{"compound": "AgMgY2", "space_group": "P4/mmm, No. 123", "method": "PET-OMat-S (machine-learned potential)", "volume of the unit cell (4 atoms) [Å³]": 102.4}
{"compound": "Ca2CuPt2", "space_group": "Immm, No. 71", "method": "DFT (r2SCAN)", "volume of the unit cell (Z = 2) [Å³]": 203.0}